First-principles data

| Formula | Symmetry | Method | Result |
|---|---|---|---|
| AlLa2Ge | Amm2, orthorhombic | MACE-MPA-0 (machine-learned potential) | cell volume V (8 atoms) 221.5 Å³ |
| PdPtGe | P4/nmm | LDA | unit cell volume 91.82 Å³; number of formula units Z 2; volume per atom 15.30 Å³ |
| AlMgSi4 | P2/m, monoclinic | PBEsol | cell volume V 108.8 Å³; number of formula units Z 1; volume per atom 18.13 Å³ |
| PtSrGe2Si | I4mm, tetragonal | SevenNet-0 (machine-learned potential) | volume of the unit cell 203.4 Å³; number of atoms in the cell 10 |
| Hg2Sr2PAs | P-6m2, hexagonal | PBEsol | cell volume V 152.2 Å³; number of formula units Z 1 |
| PtTiTaSe6 | Cm, monoclinic | r2SCAN+rVV10 | conventional cell volume 406.6 Å³; number of formula units Z 2 |
| Be4MoHf | F-43m, cubic | r²SCAN | cell volume V 277.2 Å³; number of formula units Z 4 |
| Sr3Mg2Li2As4 | P-3m1 | HSE06 | unit-cell volume 266.8 Å³; number of formula units Z 1 |